Simulation summary

[r2SCAN+U] nickel tantalum oxide NiTa₂O₆ (P4₂/mnm): maximum phonon frequency = 886 cm-1, DOS-weighted average phonon frequency ωav = 367 cm-1, Debye characteristic temperature from the first moment of the phonon spectrum = 704 K, maximum phonon gap = 14 cm-1, E_ZPE = 68.3 meV/atom, isochoric specific heat capacity (298 K) = 0.328 J/(g K)
[r2SCAN+U] paramontroseite VO₂: maximum phonon frequency = 824 cm-1, frequency of the uppermost LO branch as q → 0 = 824 cm-1, DOS-weighted average phonon frequency ωav = 406 cm-1, Debye characteristic temperature from the first moment of the phonon spectrum = 778 K, maximum phonon gap = 0 cm-1, E_ZPE = 75.5 meV/atom; vs expt.: VO2 (P21/c): Debye temperature = 700 K (calorimetric, from heat capacity at 50-100 K, vacuum adiabatic calorimetry)
[r2SCAN] γ-TiH (P42/mmc): maximum phonon frequency = 1449 cm-1, DOS-weighted average phonon frequency ωav = 772 cm-1, Debye characteristic temperature from the first moment of the phonon spectrum = 1481 K, maximum phonon gap = 874 cm-1, E_ZPE = 143.6 meV/atom, isochoric specific heat capacity (298 K) = 0.503 J/(g K)
[r2SCAN+rVV10] barium magnesium phosphide Ba₂Mg₂P₃ (C2/m): maximum phonon frequency = 397 cm-1, DOS-weighted average phonon frequency ωav = 189 cm-1, Debye characteristic temperature from the first moment of the phonon spectrum = 363 K, maximum phonon gap = 16 cm-1, E_ZPE = 35.1 meV/atom, isochoric specific heat capacity (298 K) = 0.386 J/(g K)
[r2SCAN+rVV10] Ba3GeO (Imma) (remark: has imaginary modes; may be too low, without LO-TO splitting): maximum phonon frequency = 320 cm-1
[r2SCAN] zinc ruthenium oxide ZnRuO₄ (P2/c) (remark: may be too low, without LO-TO splitting): maximum phonon frequency = 814 cm-1
[r2SCAN+rVV10] In3 S2 Sb1 (Pmn2₁): maximum phonon frequency = 255 cm-1, DOS-weighted average phonon frequency ωav = 117 cm-1, Debye characteristic temperature from the first moment of the phonon spectrum = 224 K, maximum phonon gap = 0 cm-1, E_ZPE = 21.7 meV/atom, isochoric specific heat capacity (298 K) = 0.273 J/(g K)
[r2SCAN] Ni2B (I4/mcm): maximum phonon frequency = 568 cm-1, DOS-weighted average phonon frequency ωav = 306 cm-1, Debye characteristic temperature from the first moment of the phonon spectrum = 587 K, maximum phonon gap = 36 cm-1, E_ZPE = 56.9 meV/atom, isochoric specific heat capacity (298 K) = 0.479 J/(g K)
[r2SCAN] potassium europium fluoride K₂EuF₆ (Immm) (remark: may be too low, without LO-TO splitting): maximum phonon frequency = 409 cm-1
[r2SCAN] zirconium sulfide ZrS₂ (Fd3̄m): maximum phonon frequency = 350 cm-1, frequency of the uppermost LO branch as q → 0 = 343 cm-1, DOS-weighted average phonon frequency ωav = 214 cm-1, Debye characteristic temperature from the first moment of the phonon spectrum = 411 K, maximum phonon gap = 23 cm-1, E_ZPE = 39.8 meV/atom
[r2SCAN] HoIn3 (Pm-3m): maximum phonon frequency = 149 cm-1, DOS-weighted average phonon frequency ωav = 95 cm-1, Debye characteristic temperature from the first moment of the phonon spectrum = 182 K, maximum phonon gap = 0 cm-1, E_ZPE = 17.7 meV/atom, isochoric specific heat capacity (298 K) = 0.192 J/(g K)
[r2SCAN+U] Cr2(SO4)3 (R-3): maximum phonon frequency = 1290 cm-1, frequency of the uppermost LO branch as q → 0 = 1285 cm-1, DOS-weighted average phonon frequency ωav = 534 cm-1, Debye characteristic temperature from the first moment of the phonon spectrum = 1025 K, maximum phonon gap = 360 cm-1, E_ZPE = 99.4 meV/atom
[r2SCAN+U] H2 Mn1 O7 P2 (C2/c): maximum phonon frequency = 3000 cm-1, frequency of the uppermost LO branch as q → 0 = 3000 cm-1, DOS-weighted average phonon frequency ωav = 689 cm-1, Debye characteristic temperature from the first moment of the phonon spectrum = 1321 K, maximum phonon gap = 1450 cm-1, E_ZPE = 128.1 meV/atom
[r2SCAN] strontium silver tin sulfide SrAg₂SnS₄ (I222): maximum phonon frequency = 371 cm-1, frequency of the uppermost LO branch as q → 0 = 371 cm-1, DOS-weighted average phonon frequency ωav = 157 cm-1, Debye characteristic temperature from the first moment of the phonon spectrum = 301 K, maximum phonon gap = 54 cm-1, E_ZPE = 29.2 meV/atom
[r2SCAN+U] Ba3Nb2VO9 (P-3m1): maximum phonon frequency = 752 cm-1, frequency of the uppermost LO branch as q → 0 = 751 cm-1, DOS-weighted average phonon frequency ωav = 311 cm-1, Debye characteristic temperature from the first moment of the phonon spectrum = 597 K, maximum phonon gap = 12 cm-1, E_ZPE = 57.9 meV/atom
[r2SCAN] EuGaSn intermetallic (P6₃/mmc) (remark: may be too low, without LO-TO splitting): maximum phonon frequency = 198 cm-1
[r2SCAN+rVV10] barium scandium gallium sulfide Ba₂ScGaS₅ (Cmc2₁): maximum phonon frequency = 397 cm-1, frequency of the uppermost LO branch as q → 0 = 397 cm-1, DOS-weighted average phonon frequency ωav = 189 cm-1, Debye characteristic temperature from the first moment of the phonon spectrum = 362 K, maximum phonon gap = 0 cm-1, E_ZPE = 35.1 meV/atom
[r2SCAN] silver chromium tin sulfide Ag₂Cr₂SnS₆ (C2/m): maximum phonon frequency = 402 cm-1, frequency of the uppermost LO branch as q → 0 = 402 cm-1, DOS-weighted average phonon frequency ωav = 217 cm-1, Debye characteristic temperature from the first moment of the phonon spectrum = 417 K, maximum phonon gap = 8 cm-1, E_ZPE = 40.4 meV/atom
[r2SCAN] Zr₂Ga₃ intermetallic (Fdd2): maximum phonon frequency = 249 cm-1, DOS-weighted average phonon frequency ωav = 162 cm-1, Debye characteristic temperature from the first moment of the phonon spectrum = 310 K, maximum phonon gap = 10 cm-1, E_ZPE = 30.1 meV/atom, isochoric specific heat capacity (298 K) = 0.302 J/(g K)
[r2SCAN+rVV10] Ag1 In1 Se1 Te1 (Cc): maximum phonon frequency = 219 cm-1, frequency of the uppermost LO branch as q → 0 = 219 cm-1, DOS-weighted average phonon frequency ωav = 112 cm-1, Debye characteristic temperature from the first moment of the phonon spectrum = 215 K, maximum phonon gap = 8 cm-1, E_ZPE = 20.9 meV/atom
[r2SCAN] NbFeRuGa intermetallic (F4̄3m) (remark: may be too low, without LO-TO splitting): maximum phonon frequency = 280 cm-1
[r2SCAN] alpha-quartz-type GaAsO4 (P3121): maximum phonon frequency = 963 cm-1, frequency of the uppermost LO branch as q → 0 = 963 cm-1, DOS-weighted average phonon frequency ωav = 420 cm-1, Debye characteristic temperature from the first moment of the phonon spectrum = 805 K, maximum phonon gap = 267 cm-1, E_ZPE = 78.1 meV/atom
[r2SCAN] Ag1 Cu2 F8 Si1 (P1̄) (remark: may be too low, without LO-TO splitting): maximum phonon frequency = 743 cm-1
[r2SCAN+rVV10] rubidium europium bromide RbEu₂Br₅ (I4/mcm): maximum phonon frequency = 158 cm-1, frequency of the uppermost LO branch as q → 0 = 153 cm-1, DOS-weighted average phonon frequency ωav = 90 cm-1, Debye characteristic temperature from the first moment of the phonon spectrum = 172 K, maximum phonon gap = 0 cm-1, E_ZPE = 16.7 meV/atom